Calculations on CFeNa$_{2}$O$_{7}$S (P2$_{1}$/m, no. 11) with r2SCAN+U yield a mean atomic spin moment of iron including its induced spin density of 4 μB.

Calculations on CoKS$_{3}$Zr (P2$_{1}$/m, no. 11) with DFT-r2SCAN (remark: With all its spins parallel, the crystal lies 32 meV per spin above this order in r2SCAN, which is far less than in the model. So its spins don't follow the model, and none of these values can be relied on) yield a mean atomic spin moment of cobalt including its induced spin density of 1.79 μB.

With DFT-r2SCAN, we obtain for CsTl2MnI8 (P2/m) a mean atomic spin moment of manganese including its induced spin density of 4.66 μB.

Calculations on Sc$_{8}$Ti (I4/mmm, no. 139) with DFT-r2SCAN yield a mean atomic spin moment of titanium including its induced spin density of 1.86 μB.